Simulation summary

## Co5Al6 [C2/m], Ga on the Al site (12-fold site), 1-in-18 replacement
hybrid DFT (HSE06) results
density of states within about 0.4 eV of the Fermi level: 0.255 states/eV per atom

## Mn2Pd4InAs [R-3m]
DFT (PBEsol) results
bulk modulus: 151 GPa

## Ca4Cd [P-1]
DFT (PBEsol) results
density of states within about 0.4 eV of the Fermi level: 0.999 states/eV per atom

## Co2ZrSn [P63/mmc]
DFT (r2SCAN) results
electrons per atom (filled shells, Sn 5p): 3.1
band centre from the Fermi level (filled shells, Sn 5p): -3.42 eV

## Dy3Ni6Ga2 [Im-3m]
DFT (r2SCAN) results
unscreened plasma energy of free electrons: 2.19 eV
lowest plasmon: 14.57 eV
plasmonic quality −ε1/ε2 at 633 nm: 0.55
sunlight absorbed by an opaque piece: 38 %
daylight through a 10 nm film: 22 %
mean interband ε2 from 800 to 2500 nm: 47

## NbRe2S3Se3 [P3m1]
rev-vdW-DF2 results
volume: 19.1 Å³ per atom

## Sr2PbH8 [C2/m]
MS2 results
calculated smallest direct gap: 1.953 eV

## ErZn3P3 [P63/mmc]
r2SCAN shifted to the HSE06 gap results
remark: 4f levels left out
calculated onset above band gap: 1.32 eV
onset of direct absorption at 10 per μm: 2.45 eV
direct absorption at 589 nm: 0.19 per μm
efficiency of an ideal solar cell 0.5 μm thick by direct absorption: 5.4 %

## skutterudite CeFe4P12
DFT (r2SCAN) results
remark: without LO-TO splitting
top optical phonon: 421 cm⁻¹

## Mg2ZrO4 [C2/m], free carriers (electrons)
HSE06+SOC results
Seebeck coefficient at 600 K (doping 1e+18 per cm³): -587 μV/K
Seebeck coefficient at 600 K (doping 1e+19 per cm³): -391 μV/K
Seebeck coefficient at 600 K (doping 1e+20 per cm³): -208 μV/K
Seebeck coefficient at 600 K (doping 1e+21 per cm³): -91 μV/K

## La4SiAs2Se [P2/m]
r2SCAN+rVV10 results
unscreened plasma energy of free electrons: 1.55 eV
least unscreened plasma energy over polarisations: 1.33 eV
lowest plasmon: 12.50 eV
sunlight absorbed by an opaque piece: 65 %
daylight through a 10 nm film: 50 %
width of hyperbolic range: 0.00 eV

## NdNi2Sb2 [P4/nmm]
DFT (r2SCAN) results
density: 8.49 g/cm³

## YCoBN [P4/nmm]
DFT (PBEsol) results
lowest optical phonon at the zone centre (negative if imaginary): 149.0 cm⁻¹
resistivity from phonons at 300 K (in the basal plane): 12.87 μΩ cm
resistivity from phonons at 300 K (along c): 14.90 μΩ cm
electron-phonon coupling constant λ: 0.115
electrons' mean free path at 300 K: 21.87 nm

## NbV4W5 [P4/mmm]
DFT (r2SCAN) results
unscreened plasma energy of free electrons: 7.04 eV
least unscreened plasma energy over polarisations: 6.09 eV
plasmonic quality −ε1/ε2 at 633 nm: 0.05
sunlight absorbed by an opaque piece: 35 %
daylight through a 10 nm film: 18 %
width of hyperbolic range: 0.00 eV

## Ti6PdZn [Pmna]
r2SCAN+rVV10 results
volume: 15.9 Å³ per atom

## Rb2LiCaCl5 [Cmc21]
r2SCAN+rVV10 results
hole mass (along a): 2.2 m_e
hole mass (along c): 30 m_e